Task: estimate the PBEsol result for HfTi₄Cr₂N₇ [R3m] (remark: another spin order may be lower).
Answer: total spin moment 4.58 μB/formula unit

Task: estimate the r2SCAN result for Gd3YCd12 [P-6m2] (remark: another spin order may be lower).
Answer: total spin moment 22.50 μB per formula unit

Q: What does r²SCAN+U give for Cs₂AgNiF₆ [Cmmm]?
A: The magnetic moment is 0.00 μB/formula unit.

Task: estimate the r2SCAN result for YFeAl [Imma] (remark: the magnetic order is undecided).
Answer: net magnetic moment 0.00 μB per formula unit

Q: What does r2SCAN give for Sc₃MnCu₂Pb₃ [Amm2] (remark: another spin order may be lower)?
A: The magnetic moment is 4.01 μB/formula unit.

Task: estimate the r2SCAN result for Hf6NiGa2 [P-62m].
Answer: total magnetic moment 0.00 μB/formula unit

Q: What does PBE give for Cr₂TaO₆ [P4₂/mnm]?
A: The magnetic moment is 5.00 μB/formula unit.

Task: estimate the PBEsol result for Sm2CrMoO8 [I-4m2] (remark: another spin order may be lower).
Answer: total magnetic moment 12.0 μB/formula unit

Task: estimate the rVV10 result for manganese(II) perrhenate (MnRe₂O₈) [P-3m1] (remark: not the ground state).
Answer: net magnetic moment 5.00 μB per formula unit

Task: estimate the r2SCAN result for Sc₂ZrAl [P4/mmm] (remark: the magnetic order is undecided).
Answer: magnetic moment 0.00 μB per formula unit

Q: What does r2SCAN give for Ti₄Mo₃Zn [P4/mmm]?
A: The total magnetic moment per formula unit is 0.00 μB.

Q: What does r²SCAN+rVV10 give for Na₂InGaGe₄N₈ [Pc]?
A: The magnetic moment per formula unit is 0.00 μB.